Computed values

* alpha-quartz SiO2 in P3221, trigonal, Pb-on-Si substitution (PbSi), in the growth that favours it most: r²SCAN with HSE06 band edges defect formation energy E^f for a mid-gap Fermi level 2.92 eV
* spinel Sc2MgSe4 in Fd-3m, cubic, antisite Sc on the Mg sublattice (ScMg), in the growth that favours it most: r²SCAN with HSE06 band edges defect formation energy E^f for a mid-gap Fermi level 0.00 eV
* yttrium gallium garnet (Ga5Y3O12), O vacancy (VO), in the growth that favours it most: r²SCAN with HSE06 band edges (remark: further charges may be stable) defect formation energy E^f for a mid-gap Fermi level 0.82 eV
* double perovskite SmSr2SbO6, H in an interstitial position (H_i), in the growth that favours it most: r²SCAN with HSE06 band edges (remark: further charges may be stable) defect formation energy E^f for a mid-gap Fermi level 0.98 eV
* Ag2BeGeS4 in I-4, F on S's site, in the growth that favours it most: r²SCAN with HSE06 band edges defect formation energy E^f for a mid-gap Fermi level 1.78 eV
* Si2ON2 in Cmc21, orthorhombic, Mo-on-Si substitution (MoSi), in the growth that favours it most: r²SCAN with HSE06 band edges (remark: further charges may be stable) defect formation energy E^f for a mid-gap Fermi level 3.15 eV
* Janus SnSeS, H in an interstitial position (H_i), in the growth that favours it most: r²SCAN+rVV10 with HSE06 band edges (remark: further charges may be stable) defect formation energy E^f for a mid-gap Fermi level 0.68 eV
* AgAuO2 in P21/c, interstitial Ag, in equilibrium with the phases into which the crystal would decompose: r²SCAN with HSE06 band edges defect formation energy E^f for a mid-gap Fermi level 0.92 eV
* Ba2CaB2O6 in C2/m, monoclinic, Be-on-B substitution (BeB), in the growth that favours it most: r²SCAN with HSE06 band edges (remark: further charges may be stable) defect formation energy E^f for a mid-gap Fermi level -0.44 eV
* alpha-GeTe in R3m, interstitial Co, in the growth that favours it most: r²SCAN+rVV10 with HSE06 band edges defect formation energy E^f for a mid-gap Fermi level 1.82 eV
* Ga4Sb3As in I-42m, tetragonal, H in an interstitial position (H_i), in the growth that favours it most: r²SCAN+rVV10 with HSE06 band edges defect formation energy E^f for a mid-gap Fermi level 2.04 eV
* AgAlTeSe in I212121, Te vacancy, in the growth that favours it most: r²SCAN+rVV10 with HSE06 band edges (remark: further charges may be stable) defect formation energy E^f for a mid-gap Fermi level 2.31 eV
* ZnMg2N2 in I4/mmm, tetragonal, Zn vacancy (VZn), in equilibrium with the phases into which the crystal would decompose: r²SCAN with HSE06 band edges (remark: further charges may be stable) defect formation energy E^f for a mid-gap Fermi level 1.67 eV
* ZrSi2O6 in C2/c, monoclinic, antisite Zr on the Si sublattice (ZrSi), in the growth that favours it most: r²SCAN with HSE06 band edges defect formation energy E^f for a mid-gap Fermi level 2.03 eV
* ZnCa2N2 in I4/mmm, tetragonal, O-on-N substitution (ON), in the growth that favours it most: r²SCAN with HSE06 band edges defect formation energy E^f for a mid-gap Fermi level 0.84 eV
* Ag2GaAlTe4 in I-4, Ga on Al's site, in the growth that favours it most: r²SCAN+rVV10 with HSE06 band edges defect formation energy E^f for a mid-gap Fermi level -0.01 eV
* Ga2SbAs in I-42d, tetragonal, O-on-As substitution (OAs), in the growth that favours it most: r²SCAN+rVV10 with HSE06 band edges defect formation energy E^f for a mid-gap Fermi level 2.18 eV
* rutile MgF2 in P42/mnm, interstitial Cu, in the growth that favours it most: r²SCAN with HSE06 band edges (remark: further charges may be stable) defect formation energy E^f for a mid-gap Fermi level 3.32 eV
* SnHgAg2Te2S2 in C2, monoclinic, Te vacancy (VTe), in the growth that favours it most: r²SCAN+rVV10 with HSE06 band edges (remark: further charges may be stable) defect formation energy E^f for a mid-gap Fermi level 1.11 eV
* Hf4CaSr3O12 in Pm, monoclinic, O vacancy (VO), site 1b at 0.07 0.5 0.51, in the growth that favours it most: r²SCAN with HSE06 band edges (remark: further charges may be stable) defect formation energy E^f for a mid-gap Fermi level -0.96 eV
* Cu2ZnGeSe2S2 in Pmn21, Ho on Cu's site, in the growth that favours it most: r²SCAN with HSE06 band edges defect formation energy E^f for a mid-gap Fermi level 2.76 eV
* Cs2Ba3Cu2Sb2S10 in C2/m, interstitial H, in the growth that favours it most: r²SCAN+rVV10 with HSE06 band edges defect formation energy E^f for a mid-gap Fermi level 1.12 eV
* WO3 in P21/c, monoclinic, F-on-O substitution (FO), site 4e at 0.04 0.54 0.28, in the growth that favours it most: r²SCAN with HSE06 band edges (remark: further charges may be stable) defect formation energy E^f for a mid-gap Fermi level -1.39 eV
* In4CdAs4Se in R3m, rhombohedral, Li-on-Cd substitution (LiCd), in the growth that favours it most: r²SCAN+rVV10 with HSE06 band edges defect formation energy E^f for a mid-gap Fermi level 0.64 eV
* C8H8Cu2N8 in P21/c, H vacancy, site 4e at 0.07 0.01 0.85, in equilibrium with the phases into which the crystal would decompose: r²SCAN+rVV10 with HSE06 band edges (remark: further charges may be stable) defect formation energy E^f for a mid-gap Fermi level 1.55 eV
* CaSiB2O6 in R-3, rhombohedral, P-on-Si substitution (PSi), in the growth that favours it most: r²SCAN with HSE06 band edges defect formation energy E^f for a mid-gap Fermi level 2.09 eV
* AlGa2N3 in Imm2, orthorhombic, antisite Ga on the Al sublattice (GaAl), in the growth that favours it most: r²SCAN with HSE06 band edges defect formation energy E^f for a mid-gap Fermi level 0.07 eV
* Na3SbO3 in I-43m, F on O's site, in the growth that favours it most: r²SCAN with HSE06 band edges defect formation energy E^f for a mid-gap Fermi level 1.25 eV
* zinc-blende InP in F-43m, Ru on In's site, in the growth that favours it most: r²SCAN+rVV10 with HSE06 band edges defect formation energy E^f for a mid-gap Fermi level 2.46 eV
* AgSnO5P in C2/c, monoclinic, antisite Sn on the Ag sublattice (SnAg), in equilibrium with the phases into which the crystal would decompose: r²SCAN with HSE06 band edges (remark: further charges may be stable) defect formation energy E^f for a mid-gap Fermi level 2.86 eV
* orthorhombic Mo3Al2O12, F-on-O substitution (FO), site 8d at 0.24 0.18 0.49, in the growth that favours it most: r²SCAN with HSE06 band edges (remark: further charges may be stable) defect formation energy E^f for a mid-gap Fermi level 0.79 eV
* anhydrite (CaSO4) in Cmcm, orthorhombic, N-on-O substitution (NO), site 8g at 0.17 0.51 0.25, in the growth that favours it most: r²SCAN with HSE06 band edges (remark: further charges may be stable) defect formation energy E^f for a mid-gap Fermi level 2.50 eV